Simulation summary

According to DFT-r2SCAN, Nb3InC in Cmcm, orthorhombic has a partial DOS of Nb 4d states at EF per eV and Nb atom of 0.76, a partial DOS of In 5s states at EF per eV and In atom of 0.020, a partial DOS of In 5p states at EF per eV and In atom of 0.12 and a partial DOS of C 2p states at EF per eV and C atom of 0.049.
According to DFT-r2SCAN, CrSn2Se4 in Pbam has a partial DOS of Cr 3d states at EF per eV and Cr atom of 0.30, a partial DOS of Sn 5s states at EF per eV and Sn atom of 0.23, a partial DOS of Sn 5p states at EF per eV and Sn atom of 0.18 and a partial DOS of Se 4p states at EF per eV and Se atom of 0.37.